First-principles data

Compound, Symmetry, Case, Method, Remark, Midgap formation energy [eV]
Y₂ZnO₄, C2/m, "V_Y defect, 4i site, fractional coordinates 0.11, 0, 0.45, growth regime where this defect forms most readily", r²SCAN with HSE06 band edges, -, 2.47
Ag₂CdSiTeSe₃, Cm, "Hᵢ defect, growth conditions giving the lowest defect formation energy", r²SCAN+rVV10 with HSE06 band edges, -, 1.56
NaLaGa4S8, Fddd, "Na vacancy, in the growth that favours it most", r²SCAN with HSE06 band edges, further charges may be stable, 0.22
Mg₂Si₂AsP₃, C2, "C_P defect, 2b position, fractional coordinates 0, 0.72, 0.5, optimal growth conditions for forming the defect", r²SCAN with HSE06 band edges, -, 2.15
SiB₃ (triboron silicide), Imma, "C_Si defect, 8i site, fractional coordinates 0.23, 0.25, 0.56, growth regime where this defect forms most readily", r²SCAN with HSE06 band edges, -, 2.44
orthorhombic BaSi2, Pnma, "Ga on Si's site, site 4c at 0.41 0.25 0.59, in the growth that favours it most", r²SCAN with HSE06 band edges, -, 0.76
K2MgH4, I4/mmm, "Li on Mg's site, in equilibrium with the phases into which the crystal would decompose", r²SCAN with HSE06 band edges, further charges may be stable, 1.37
Cs3Y(PO4)2, P21, "interstitial H, in the growth that favours it most", r²SCAN with HSE06 band edges, -, 1.08
Ag₂BiSbSe₄, Imma, "N_Se defect, 8h site at (0, 0.0, 0.25), under the most favorable growth conditions for the defect", r²SCAN with HSE06 band edges, -, 2.63
SrTeO₄ (strontium tellurate), Pbcn, "Hᵢ defect, growth conditions giving the lowest defect formation energy", r²SCAN with HSE06 band edges, -, 0.06
BaSr4Au2O8, I4/mmm, "O vacancy, in the growth that favours it most", r²SCAN with HSE06 band edges, further charges may be stable, 1.73
Li₂CaGeO₄ (lithium calcium germanate), I4̄2m, "V_Ca defect, growth conditions giving the lowest defect formation energy", r²SCAN with HSE06 band edges, -, 1.05